Calculated properties

PBEsol gives Bi7O5F11 (C2) a unit-cell volume (46 atoms) of 677.4 Å³ and a volume per atom of 14.73 Å³.